{"formula": "Sc₂SeS₂", "sg": "Immm", "case": "temperature: 300, grain: 20, mass of: Sc, mass: 167.3", "xc": "Boltzmann equation in r²SCAN+rVV10, with Sc's mass set to 167.3", "wave-like tunneling fraction of the lattice thermal conductivity at 300 K from the Boltzmann transport equation in r2SCAN with the mass of one element altered [%]": 1.45, "four-phonon contribution to the total scattering rate of heat-carrying phonons at 300 K with one element's mass modified (BTE, r2SCAN) [%]": 10.9, "Λ50 at 300 K (phonon BTE, r2SCAN, mass of one element changed) [nm]": 76.8, "r2SCAN phonon thermal conductivity in the a direction at 300 K from Boltzmann transport theory with one element's mass artificially altered [W/(m K)]": 7.52, "κl,b (300 K, BTE, r2SCAN, mass substitution on one element) [W/(m K)]": 6.98, "lattice thermal conductivity along the c axis at 300 K (BTE, r2SCAN, one element's mass modified) [W/(m K)]": 4.62}